Calculated properties

## Ti3Mo13 (space group Amm2), neutral Mo-on-Ti antisite (next to 11 Mo and 3 Ti), 32-atom cell
HSE12s results
density of states within about 0.4 eV of the Fermi level: 0.504 states/eV per atom

## Ti<sub>2</sub>RuZn (space group P4/mmm, tetragonal), Ga replacing Zn (GaZn), 1 of 8 replaced
HSE06 hybrid DFT results
density of states within about 0.4 eV of the Fermi level: 0.311 states/eV per atom

## Mg4La2RhAg (space group Amm2)
DFT (PBEsol) results
density of states within about 0.4 eV of the Fermi level: 0.613 states/eV per atom

## Sr<sub>2</sub>Au<sub>3</sub>Zn<sub>4</sub>Sn (space group P-4m2, tetragonal), Ba replacing Sr (BaSr), 25% Ba doping
TM results
density of states within about 0.4 eV of the Fermi level: 0.467 states/eV per atom

## TaMoSe<sub>3</sub>Te (space group Pmm2, orthorhombic)
OFR2 results
remark: doubtful: the cell's symmetry or starting geometry may have kept it from a lower structure
density of states within about 0.4 eV of the Fermi level: 0.606 states/eV per atom

## BaCaMnCoO<sub>5</sub> (space group I4/mmm, tetragonal), uniaxially strained by +1% along [001]
DFT (PBEsol) results
density of states within about 0.4 eV of the Fermi level: 0.461 states/eV per atom
spin polarisation near the Fermi level: -36.15 %
largest spin moment on one atom: 2.996 μB

## La<sub>4</sub>Sn<sub>3</sub> (space group I-43d, cubic), Ca replacing La (CaLa), 12.5% Ca doping
r2SCAN+rVV10+SOC results
density of states within about 0.4 eV of the Fermi level: 0.615 states/eV per atom

## La<sub>3</sub>Co<sub>2</sub>Ni<sub>4</sub> (space group C2/m, monoclinic)
DFT (PBEsol) results
density of states within about 0.4 eV of the Fermi level: 0.908 states/eV per atom

## TaPt<sub>5</sub> (space group P2/m, monoclinic)
MS0 results
density of states within about 0.4 eV of the Fermi level: 0.714 states/eV per atom

## SnW<sub>2</sub>MoS<sub>8</sub> (space group Pmm2, orthorhombic)
BEEF-vdW results
density of states within about 0.4 eV of the Fermi level: 0.207 states/eV per atom

## MgTiCu4 (space group F-43m), neutral Ti vacancy, 24-atom cell
HISS results
density of states within about 0.4 eV of the Fermi level: 0.448 states/eV per atom

## Y<sub>6</sub>P<sub>3</sub>TeS<sub>2</sub> (space group C2/m, monoclinic)
optB86b-vdW results
density of states within about 0.4 eV of the Fermi level: 0.344 states/eV per atom

## Ti<sub>3</sub>WAl<sub>2</sub>C<sub>2</sub> (space group P3m1, trigonal), neutral missing C atom (VC) (next to 6 Ti), 32-site supercell
DFT (PBEsol) results
density of states within about 0.4 eV of the Fermi level: 0.484 states/eV per atom

## Sn<sub>2</sub>C<sub>13</sub>Si (space group P3m1, trigonal)
HSE06 hybrid DFT results
density of states within about 0.4 eV of the Fermi level: 0.100 states/eV per atom

## CrZn<sub>6</sub> (space group I4/mmm, tetragonal), Au replacing Zn (AuZn) (site 1 of 2), 1 of 24 replaced
optPBE-vdW results
density of states within about 0.4 eV of the Fermi level: 0.457 states/eV per atom
spin polarisation near the Fermi level: -9.07 %
net spin moment of the cell: 1.502 μB
largest spin moment on one atom: 2.231 μB

## CoNiAu<sub>2</sub>Cu<sub>2</sub>In<sub>2</sub> (space group P-4m2, tetragonal), superlattice, 1/1 stacking
HSE06 hybrid DFT results
remark: not the ground state
density of states within about 0.4 eV of the Fermi level: 0.286 states/eV per atom
spin polarisation near the Fermi level: -6.91 %
largest spin moment on one atom: 2.030 μB